With HSE, we obtain for cubic TiRu2Ge (titanium ruthenium germanide) in Fm-3m (+1.8% shear, axes [110] and [001]) an energy difference ΔE with respect to the unstrained lattice of 1.983 meV atom⁻¹ and a σ_shear of 2.596 GPa. Calculations on rhombohedral In4GaP2Sb3 in R3m ((0001) biaxial strain, ε = -1%) with LDA yield an energy difference ΔE with respect to the unstrained lattice of 2.146 meV atom⁻¹ and a mean in-plane stress σ∥ (positive = tensile) of -1.198 GPa. Calculations on monoclinic Mg3Zn3S2Se4 in Cm (under uniaxial strain of +2% in the [010] direction, other dimensions fixed) with MACE-MPA-0 (machine-learned potential) yield an energy difference ΔE with respect to the unstrained lattice of 2.420 meV atom⁻¹ and an axial stress under uniaxial loading (tensile positive) of 1.571 GPa. With MACE-MPA-0 (machine-learned potential), we obtain for orthorhombic TiCuB (titanium copper boride) in Cmcm ((001) biaxial strain, ε = -0.75%) an energy difference ΔE with respect to the unstrained lattice of 1.198 meV atom⁻¹ and a mean in-plane stress σ∥ (positive = tensile) of -2.373 GPa. With GGA-PBEsol, we obtain for triclinic Cu2HgBrCl2I in P1 ((001) biaxial strain, ε = -0.8%) an energy difference ΔE with respect to the unstrained lattice of 0.245 meV atom⁻¹ and a mean in-plane stress σ∥ (positive = tensile) of -0.187 GPa. With GGA-PBEsol, we obtain for CsRb5Au2Br4 in C2/m (-1.5% biaxial strain in the (001) plane) an energy difference ΔE with respect to the unstrained lattice of 0.879 meV atom⁻¹ and a mean in-plane stress σ∥ (positive = tensile) of -0.230 GPa. With optPBE-vdW, we obtain for tetragonal Al2GeTe in I-42d (+0.75% shear, axes [100] and [001]) an energy difference ΔE with respect to the unstrained lattice of 0.164 meV atom⁻¹ and a σ_shear of 0.272 GPa. With LDA, we obtain for rhombohedral SnGeSeTe in R3m (+1% [0001] uniaxial strain) an energy difference ΔE with respect to the unstrained lattice of 0.332 meV atom⁻¹ and an axial stress under uniaxial loading (tensile positive) of 0.392 GPa.